Task: estimate the r²SCAN result for YCu2Sn2 [P4/nmm].
Answer: cell volume V 202.5 Å³ and number of atoms in the cell 10

Task: estimate the r²SCAN result for AgGaTe2O8 [C2/m].
Answer: cell volume V (Z = 2) 341.9 Å³ and volume per atom 14.25 Å³

Q: What does r²SCAN+D4 give for TiTeSe [P3m1]?
A: The cell volume V (Z = 2) is 153.8 Å³.

Q: What does r²SCAN give for Ca5Cr3O12 [Pnma]?
A: The cell volume V is 1103 Å³, the number of formula units Z is 4 and the volume per atom is 13.79 Å³.

Q: What does GGA-PBEsol give for AgIn4Sb [C2/m]?
A: The cell volume V is 289.6 Å³, the number of formula units Z is 2 and the volume per atom is 24.13 Å³.

Q: What does SevenNet-l3i5 (machine-learned potential) give for Zr2PdAl2 [P4/mbm]?
A: The cell volume V (Z = 2) is 189.4 Å³.

Task: estimate the r²SCAN result for hexagonal-diamond Ge.
Answer: cell volume V (4 atoms) 91.26 Å³

Task: estimate the GGA-PBEsol result for calcite-type AlBO3 [R-3c].
Answer: cell volume V (hexagonal axes, 30 atoms) 238.3 Å³ and volume per atom 7.943 Å³

Q: What does r²SCAN+U give for BiMo2F11 [Ibam]?
A: The cell volume V is 807.5 Å³, the number of atoms in the cell is 56 and the volume per atom is 14.42 Å³.

Task: estimate the r²SCAN result for Ti2Mo2CN [I-4m2].
Answer: cell volume V (Z = 2) 151.7 Å³

Q: What does PET-MAD-S 1.6 (machine-learned potential) give for Tl2Ga2S2TeSe [Pm]?
A: The cell volume V is 214.2 Å³ and the number of formula units Z is 1.

Q: What does GGA-PBEsol give for ordered La2Cu4GeSb2.5P0.5 [I-42m]?
A: The cell volume V is 785.0 Å³ and the number of atoms in the cell is 40.

Task: estimate the GGA-PBEsol result for RuTeSe [P2/m].
Answer: cell volume V (6 atoms) 121.9 Å³ and volume per atom 20.32 Å³

Q: What does PET-MAD-S 1.6 (machine-learned potential) give for Y3Sc2InN6 [P2/m]?
A: The cell volume V is 160.3 Å³ and the number of formula units Z is 1.

Q: What does r²SCAN give for ScThTe2 [P63/mmc]?
A: The cell volume V is 230.0 Å³ and the number of atoms in the cell is 8.

Q: What does PET-OMat-S (machine-learned potential) give for BaAu5Zn [I-4m2]?
A: The cell volume V is 295.8 Å³ and the number of formula units Z is 2.

Task: estimate the r²SCAN result for TiTaRu2 [P4/mmm].
Answer: cell volume V (Z = 1) 60.33 Å³ and volume per atom 15.08 Å³

Task: estimate the r²SCAN result for Ho3O2Se [P-3m1].
Answer: cell volume V 99.42 Å³ and number of formula units Z 1

Task: estimate the HSE result for Cu2HgGeTeS3 [Cm].
Answer: cell volume V 354.9 Å³ and number of atoms in the cell 16

Q: What does r²SCAN+rVV10 give for 2H-SiC [P63mc]?
A: The cell volume V (Z = 2) is 41.24 Å³.

Task: estimate the PBE0 result for β-UO3.
Answer: cell volume V 618.4 Å³ and number of atoms in the cell 40

Task: estimate the DFT-LDA result for MgScPtAu [F-43m].
Answer: cell volume V 266.3 Å³ and number of atoms in the cell 16

Q: What does vdW-DF2 give for PbSiO3 [Pm-3m]?
A: The cell volume V (Z = 1) is 56.42 Å³ and the volume per atom is 11.28 Å³.

Q: What does PET-MAD-S 1.6+D3(BJ) (machine-learned potential) give for NaLi2AgI4 [I-4]?
A: The cell volume V (Z = 2) is 554.4 Å³.